DFT results

formula & symmetry & method & calculated least direct gap [eV] \\
\hline
Ba2CuO2(BO3) & P21 & r²SCAN & 1.05 \\